According to r2SCAN+rVV10, SbZr (P6_3/mmc) has an electronic density of states at the Fermi level N(E_F) of 0.39 per eV per atom.